Simulation summary

[r²SCAN] VCoGe (space group F-43m): computed band gap = 0.9 eV
[r²SCAN+rVV10] Cs₂CaSnCl₆ (space group Fm-3m): density = 3.25 g/cm³, energy above competing phases = 30 meV/atom, cohesive energy = 3.69 eV/atom